DFT results

## FePt0.5Pd0.5 (P4/mmm, tetragonal), substitutionally disordered alloy
r2SCAN results
average volume per atom: 13.8 Å³/atom

## AlInAs2(001) (P-4m2) [zincblende (100)]/PbF4(001) (I4/mmm) heterojunction
r2SCAN+rVV10 with HSE06 band edges results
VBO (film relative to the substrate): 3.56 eV
CBO (film relative to the substrate): 1.21 eV

## Bi2Sn3In4 (C2/m, monoclinic)
r2SCAN+rVV10 results
DOS at EF with SOC: 0.47 per eV per atom

## CaC18 (P-62m, hexagonal)
r2SCAN+rVV10 results
imaginary dielectric function ε2 (interband only) at 0.5 eV: 11
imaginary dielectric function ε2 (interband only) at 0.75 eV: 9.2
imaginary dielectric function ε2 (interband only) at 1 eV: 15
imaginary dielectric function ε2 (interband only) at 1.25 eV: 2.5
imaginary dielectric function ε2 (interband only) at 1.5 eV: 2.2
imaginary dielectric function ε2 (interband only) at 2 eV: 1.9